Task: estimate the r²SCAN result for Rh3Te8 (space group #18).
Answer: volume of the unit cell (22 atoms) 567.2 Å³

Q: What does r2SCAN+D3(BJ)-ATM give for CGa4Cl6O (space group #160)?
A: The conventional cell volume (hexagonal axes) is 913.7 Å³ and the number of formula units Z is 3.

Task: estimate the r2SCAN+rVV10 result for Nb2WReS8 (space group #38).
Answer: unit-cell volume (Z = 4) 884.8 Å³

Q: What does vdW-DF-C09 give for Na4AsBr (space group #139)?
A: The unit cell volume (12 atoms) is 337.2 Å³.

Q: What does r2SCANh give for Ca7Ti8SnTe8O48 (space group P312)?
A: The conventional cell volume (72 atoms) is 923.8 Å³.

Q: What does LDA give for BaSrGaGe (space group #38)?
A: The cell volume (8 atoms) is 240.2 Å³.

Task: estimate the r²SCAN result for BaSc2S2Se2 (space group #66).
Answer: unit-cell volume (28 atoms) 852.0 Å³ and volume per atom 30.43 Å³

Q: What does r²SCAN give for CaPdSn2 (space group #63)?
A: The conventional cell volume (Z = 4) is 371.8 Å³.

Task: estimate the LDA result for CrS2 (space group #164) (remark: doubtful: the cells may be in different spin or electronic states, so their differences needn't come from the stated change).
Answer: volume of the unit cell 46.98 Å³ and number of formula units Z 1

Q: What does PBEsol give for LaBi4AgS8 (space group #160)?
A: The unit cell volume (hexagonal axes, Z = 3) is 1184 Å³.

Task: estimate the PET-OMAD-S (machine-learned potential) result for K2PtC2 (space group P-3m1).
Answer: volume of the conventional unit cell (Z = 1) 116.4 Å³ and volume per atom 23.28 Å³

Q: What does r²SCAN give for BaO6Cl2 (space group #43)?
A: The conventional cell volume (Z = 8) is 1223 Å³.

Task: estimate the PBE result for Ho2Co6Zn9Ge2 (space group #166).
Answer: conventional cell volume (hexagonal axes, Z = 3) 844.7 Å³

Task: estimate the vdW-DF2 result for Ba3V2O8 (space group #166).
Answer: volume of the unit cell (hexagonal axes, 39 atoms) 665.0 Å³

Task: estimate the PBEsol result for CaMgAsO4F (space group #15).
Answer: conventional cell volume (Z = 4) 388.7 Å³

Task: estimate the r2SCAN+U+rVV10 result for CoCrCl6 (space group C2).
Answer: unit cell volume (Z = 2) 341.1 Å³